Computed values

CsK2Sn2Br7 (cesium potassium tin bromide) (space group No. 44) was studied in r2SCAN+rVV10, where its hole mass (along a) equals 0.22 m_e and its hole mass (along c) equals 0.94 m_e.
Within r2SCAN, Ag8TiS6 (silver titanium sulfide) (space group No. 31) is found to have a hole mass (along b) of 1.8 m_e, a hole mass (along c) of 2.4 m_e and a hole mass (along a) of 3.3 m_e.
Within r2SCAN+rVV10, Bi6GeSe10 (space group No. 166) is found to have a hole mass (in the ab plane) of 0.29 m_e and a hole mass (along c) of 0.95 m_e.
Cs2H6TeO6Cl2 (space group No. 14) was studied in r2SCAN, where its hole mass (at 6° from the normal to the ab plane) equals 8.2 m_e, its hole mass (along b) equals 17 m_e and its hole mass (at 6° from a) equals 29 m_e.
Within r2SCAN+rVV10, KSmIn2I6 (space group R3) is found to have a hole mass (in the ab plane) of 0.86 m_e and a hole mass (along c) of 1.9 m_e.
CaZrO3 (calcium zirconium oxide) (space group No. 63) was studied in r2SCAN, where its hole mass (along c) equals 0.61 m_e, its hole mass (along a) equals 1.6 m_e and its hole mass (along b) equals 3.7 m_e.
Within r2SCAN+rVV10, Li3YI6 (lithium yttrium iodide) (space group No. 5) is found to have a hole mass (at 3° from [101]) of 1.2 m_e, a hole mass (at 3° from [10−1]) of 1.5 m_e and a hole mass (along b) of 1.8 m_e.
Within r2SCAN+rVV10, Pb(BF4)Br (space group No. 12) is found to have a hole mass (along c) of 0.54 m_e.